First-principles data

[HSE06] BiNi2Se2 (space group P63/mmc): computed band gap = 0.0 eV
[r2SCAN+rVV10 with HSE06 band edges] film of tetragonal Ti4O5(101) on trigonal BaSb2O6(10-11) (remark: this method failed a lab check: a barrier's change between two metals on one substrate): electron barrier = 0.591 eV, hole barrier = 4.27 eV
[PBEsol] Cu2MgSnTe4 (space group I-42m): elastic constant C44 = 23.57 GPa, Poisson's ratio (Hill average) = 0.338, longitudinal speed of sound in a polycrystal = 3.635 km/s, transverse speed of sound in a polycrystal = 1.799 km/s, elastic Debye temperature = 194.9 K
[r²SCAN] In2AlVO6 (space group P-6m2): volume = 11 Å³ per atom
[r²SCAN] In2La3Mg3Pd (space group P-62m): unscreened plasma energy of free electrons = 2.51 eV, least unscreened plasma energy over polarisations = 2.46 eV, lowest plasmon = 11.46 eV, plasmonic quality −ε1/ε2 at 633 nm = 0.20, sunlight absorbed by an opaque piece = 42 %, daylight through a 10 nm film = 27 %
[HSE06] Ag2CuNiO4 (space group P2/m): computed gap of one spin = 2.86 eV
[r²SCAN] BCo (space group Pnma), evaluated at temperature T = 300 K: lattice thermal conductivity (a) = 22 W/(m K), lattice thermal conductivity (b) = 40 W/(m K), lattice thermal conductivity (c) = 48 W/(m K); vs measured: thermal conductivity = 17 W/(m K)
[PBEsol] Ge2Mn6P (space group P-62m), FM ordering: lattice constant a = 6.339 Å, lattice constant c = 3.079 Å, density = 7.842 g/cm³, mean distance to the nearest neighbour = 2.340 Å